DFT results

Crystal  Symmetry  Case  Theory  Remark  Result
Sc3HfN4  Pm-3m  -  r²SCAN, from the Fermi surface  -  average plasma frequency 5.07 eV
pyrite-type ZnS<sub>2</sub>  -  -  vdW-DF2  -  theoretical E<sub>g</sub> (direct) 1.42 eV
PtRb<sub>2</sub>TeO<sub>5</sub>  Cmcm  -  r2SCAN  -  mean surface energy of the equilibrium morphology 0.48 J m-2; largest {hkl} Wulff area fraction 43 %; flatness of the equilibrium crystal shape 1.26; Wulff crystal sphericity 0.80; energy of formation of a 5 nm nanocrystal -1.220 eV atom⁻¹
InRhTb  P-62m  -  r2SCAN  -  N(E<sub>F</sub>) 0.60 per eV per atom
SnAuCu  F-43m  -  PET-OMAD-S (machine-learned potential)  -  cell volume per atom 18.6 Å³ per atom
BiScBa<sub>2</sub>O<sub>6</sub>  P4/mmm  P4/mmm-ordered, unlike-pair fraction 67%  LDA  doubtful: it includes the strain energy of another functional's geometry  energy relative to the ordered Fm-3m structure 44.93 meV per atom
stannite-type SnFeAg<sub>2</sub>S<sub>4</sub>  -  -  HSE06  -  theoretical band gap E<sub>g</sub> 1.71 eV
Co<sub>5</sub>Si<sub>3</sub>  P6<sub>3</sub>/mcm  neutral vacancy on the Si sublattice (V<sub>Si</sub>), 32 atoms per supercell  HSE06  -  density of states N(E) averaged over approximately E<sub>F</sub> ± 0.4 eV 0.152 states/eV per atom; spin polarization near the Fermi level 26.57 %; total spin magnetic moment of the cell 26.04 Bohr magnetons; maximum site-projected spin moment 1.931 Bohr magnetons
PtRhCoFe  I-4m2  -  r2SCAN  -  L* value 83; CIELAB a* -1; yellowness (b*) -1; C* 1
BaC<sub>2</sub>O<sub>4</sub>  P-1  -  HSE06  -  theoretical E<sub>g</sub> (direct) 5.05 eV; theoretical band gap in the presence of spin-orbit coupling 4.87 eV
Ru<sub>3</sub>Zr<sub>2</sub>Sb<sub>2</sub>  R3m  p-type carriers  r²SCAN with spin–orbit coupling  The undoped crystal's own electrons and holes change the coefficient by 10 μV/K or more up to 10¹⁸ per cm³ at 600 K and up to 10¹⁹ at 900 K, and the second set's often at heavier doping and lower temperature too. Those values hang on the gap, and on giving electrons and holes the same relaxation time. HSE06 gives these bands a gap of 1.15 eV  S at carrier concentration 1e+18 cm⁻³ and T = 900 K 374 μV K⁻¹; S at carrier concentration 1e+19 cm⁻³ and T = 900 K 389 μV K⁻¹; S at carrier concentration 1e+20 cm⁻³ and T = 900 K 250 μV K⁻¹; S at carrier concentration 1e+21 cm⁻³ and T = 900 K 100 μV K⁻¹
Ga3Al2PSb4  R3m  -  HSE06  -  cell volume per atom 27.4 Å³ per atom